1. BaHf₁₅O₃₁ (space group #1): HSE06 theoretical band gap in the presence of spin-orbit coupling 4.91 eV
2. Ba₂PdPt₃As₄ (space group #115): r2SCAN theoretical band gap in the presence of spin-orbit coupling 0.00 eV